First-principles data

compound	space group	method	atomic volume [A^3/atom]
BaAu2ZnGa	I-4m2	r²SCAN	23.0